Calculated properties

cubic MnF₃ [Pm-3m] / r2SCAN meta-GGA / unit cell volume (4 atoms): 55.96 Å³ / volume per atom: 13.99 Å³